Simulation summary

[G0W0@r2SCAN] rock-salt zirconium(III) nitride (space group #225): G0W0 quasiparticle lifetime of electrons 2 eV above the Fermi level = 7.7 fs, hot-electron inelastic mean free path at 2 eV calculated with G0W0 = 7.2 nm, hot-electron inelastic mean free path at 5 eV calculated with G0W0 = 1.6 nm, hot-hole lifetime at 2 eV (G0W0) = 6.2 fs, G0W0 hole inelastic mean free path at 2 eV = 5.7 nm
[G0W0@r2SCAN] W4Ni2C (space group #227): G0W0 quasiparticle lifetime of electrons 2 eV above the Fermi level = 8.1 fs, hot-electron inelastic mean free path at 2 eV calculated with G0W0 = 1.5 nm, hot-electron inelastic mean free path at 5 eV calculated with G0W0 = 0.4 nm, hot-hole lifetime at 2 eV (G0W0) = 6.2 fs, G0W0 hole inelastic mean free path at 2 eV = 0.7 nm
[G0W0@r2SCAN] AuVO3 (space group #221): G0W0 quasiparticle lifetime of electrons 2 eV above the Fermi level = 3.3 fs, hot-electron inelastic mean free path at 2 eV calculated with G0W0 = 0.8 nm, hot-electron inelastic mean free path at 5 eV calculated with G0W0 = 0.5 nm, hot-hole lifetime at 2 eV (G0W0) = 0.9 fs, G0W0 hole inelastic mean free path at 2 eV = 0.2 nm
[G0W0@r2SCAN] gamma′-Cu3Al: G0W0 quasiparticle lifetime of electrons 2 eV above the Fermi level = 12.4 fs, hot-electron inelastic mean free path at 2 eV calculated with G0W0 = 14.0 nm, hot-electron inelastic mean free path at 5 eV calculated with G0W0 = 3.9 nm, hot-hole lifetime at 2 eV (G0W0) = 18.2 fs, G0W0 hole inelastic mean free path at 2 eV = 5.6 nm
[G0W0@r2SCAN] Y6As5 (space group C2/m): G0W0 quasiparticle lifetime of electrons 2 eV above the Fermi level = 5.5 fs, hot-electron inelastic mean free path at 2 eV calculated with G0W0 = 1.8 nm, hot-electron inelastic mean free path at 5 eV calculated with G0W0 = 0.6 nm, hot-hole lifetime at 2 eV (G0W0) = 12.2 fs, G0W0 hole inelastic mean free path at 2 eV = 2.9 nm
[G0W0@r2SCAN] TiTa4Ge3 (space group #140), start: r²SCAN: G0W0 quasiparticle lifetime of electrons 2 eV above the Fermi level = 10.8 fs, hot-electron inelastic mean free path at 2 eV calculated with G0W0 = 2.7 nm, hot-hole lifetime at 2 eV (G0W0) = 10.2 fs, G0W0 hole inelastic mean free path at 2 eV = 1.9 nm, hot-electron inelastic mean free path at 5 eV calculated with G0W0 = 0.4 nm
[G0W0@r2SCAN] Mg2Pd2Ga (space group #71): G0W0 quasiparticle lifetime of electrons 2 eV above the Fermi level = 7.3 fs, hot-electron inelastic mean free path at 2 eV calculated with G0W0 = 6.9 nm, hot-electron inelastic mean free path at 5 eV calculated with G0W0 = 2.3 nm, hot-hole lifetime at 2 eV (G0W0) = 13.4 fs, G0W0 hole inelastic mean free path at 2 eV = 5.4 nm
[G0W0@r2SCAN] AuCu3-type YIn3 (space group #221): G0W0 quasiparticle lifetime of electrons 2 eV above the Fermi level = 14.0 fs, hot-electron inelastic mean free path at 2 eV calculated with G0W0 = 11.4 nm, hot-electron inelastic mean free path at 5 eV calculated with G0W0 = 1.5 nm, hot-hole lifetime at 2 eV (G0W0) = 8.1 fs, G0W0 hole inelastic mean free path at 2 eV = 7.0 nm